Calculated properties

2H-niobium(IV) selenide (P63/mmc), isolated Ta impurity by r²SCAN+rVV10 (remark: it replaces Nb) => solution energy E_sol at solute saturation 0.01 eV, volume change -0.1 Å³ per solute atom, magnetic moment of the solute atom 0.4 Bohr magnetons
VCo2Zn (P4/mmm) by DFT-r2SCAN => density of states at the Fermi level 0.61 per eV per atom